First-principles data

[r²SCAN] Sc6AgTe2 (space group P-62m): electrons per atom (filled shells, Te 5p) = 4.5, band centre from the Fermi level (filled shells, Te 5p) = -4.61 eV